First-principles data

r²SCAN+U+rVV10 shifted to the HSE06 gap run on TlSrMnCl6 [P-3] finished: refractive index at 589 nm (E ⊥ c) = 1.88, refractive index nc at 589 nm = 1.61
r2SCAN run on lanthanum nickel silicide (LaNi5Si2) [Immm] finished: elastic constant C44 = 39.7 GPa, elastic constant C55 = 88.3 GPa, elastic constant C66 = 64.3 GPa
HSE06 run on potassium magnesium plutonium chloride (KMgPuCl6) [P-31c] finished: calculated direct band gap = 3.67 eV
r²SCAN+rVV10 run on amorphous Al2O3-MgO-La2O3 (38.7 mol% MgO and 4.8 mol% La2O3, balance Al2O3) (remark: a learned potential made the glass; this method failed its lab check; its conductivities tend to be low) finished: kAF (T = 600 K) = 1.63 W/m-K
r2SCAN run on ScHfIrZn intermetallic [F-43m] finished: nearest-neighbour bond length d(Hf–Ir) = 2.83 Å, nearest-neighbour bond length d(Sc–Ir) = 2.83 Å, nearest-neighbour bond length d(Sc–Zn) = 2.83 Å
r²SCAN+U run on uranium neptunium chloride (UNpCl6) [R-3] finished: spontaneous magnetization = 0.32 T
r²SCAN+rVV10 run on barium calcium lead iodide (BaCa2PbI8) [P2/m] finished: EFG Vzz (Ba) = 0.94 ×10²¹ V/m², EFG asymmetry (Ba) = 0.95, absolute value of eQV_zz/h at the barium nucleus = 5.37 MHz, position of the highest-frequency peak in the barium NQR spectrum = 3.07 MHz, EFG Vzz (Ca) = -0.45 ×10²¹ V/m², EFG asymmetry (Ca) = 0.86
HSE06 run on C22H18Cu4I4N4S2 [P-1] finished: calculated band gap = 2.2 eV